Calculated properties

[r²SCAN+D3(BJ)] monoclinic ordered HfSe0.75S0.25Te (Cm): mean nearest-neighbour (NN) distance of sulfur for a coordination number of 3 = 2.543 Å, mean nearest-neighbour (NN) distance of selenium for a coordination number of 3 = 2.673 Å